- AlIn3 (space group I4/mmm): GGA-PBEsol unit cell volume 188.2 Å³, number of formula units Z 2
- La2Pd3Ag (space group Pnma): r²SCAN cell volume (24 atoms) 529.0 Å³
- La₂CoCuC (space group P4/mmm): N12 volume of the conventional unit cell 98.52 Å³, number of atoms in the cell 5
- CaTcO₄ (space group I4₁/a): r²SCAN cell volume 310.8 Å³, number of formula units Z 4